| crystal | space group | method | HSE06 birefringence at 193 nm | HSE06 refractive index at 193 nm |
|---|---|---|---|---|
| Rb2VF5 | P4/mmm, no. 123 | hybrid DFT (HSE06) | 0.144 | 1.52 |